- TlC2O2 (space group C2/m, No. 12): DFT (r2SCAN) r2SCAN electronic dielectric constant 4.27